DFT results

I4/mcm W5Si3(101) on Pnna SnWO4(010); r²SCAN+rVV10; d_min (film–substrate) 1.92 Å; interfacial dipole energy 0.51 eV
SrMg(100) on top of chromium nitride (100); r²SCAN+rVV10; d_min (film–substrate) 2.05 Å; interfacial dipole energy -0.53 eV
ruthenium diboride (001) on top of niobium arsenide (001); r²SCAN+rVV10; d_min (film–substrate) 2.29 Å
molybdenum disilicide (001) on top of Ca4P2O(001); r²SCAN+rVV10; d_min (film–substrate) 2.51 Å; interfacial dipole energy 2.35 eV
dicobalt silicide (101) on top of AlInAs2(100) [zincblende (110)]; r²SCAN+rVV10; d_min (film–substrate) 2.22 Å; interfacial dipole energy 0.39 eV
zirconium dodecaboride (100) on top of NdRhO3(100); r²SCAN+rVV10; d_min (film–substrate) 1.43 Å; interfacial dipole energy -0.0803 eV
Pm-3m NbRh3(100) on Pm-3m PbTiO3(100); r²SCAN+rVV10; d_min (film–substrate) 2.07 Å; interfacial dipole energy 0.99 eV
zirconium carbide (100) on top of lithium iodide (100); r²SCAN+rVV10; d_min (film–substrate) 2.23 Å; interfacial dipole energy -0.254 eV